First-principles data

- CsInS₂ (C2/c): HSE06 calculated band gap 3.51 eV
- Rb₂Ba₂O₃ (C2/m): HSE06 calculated band gap 2.05 eV
- CdBeGeSe4 (I-4): r2SCAN with spin-orbit coupling split-off energy of the valence edge in r2SCAN 0.392 eV, spin splitting at the valence edge in r2SCAN 18 meV, Rashba coefficient of the valence edge in r2SCAN 0.29 eV Å, share of the valence edge's spins on one axis in r2SCAN 50 %, spin splitting at the conduction edge in r2SCAN 0.000 meV
- Zr4CN3 (Pm-3m): PET-OMAD-S (machine-learned potential) volume 12.0 Å³/atom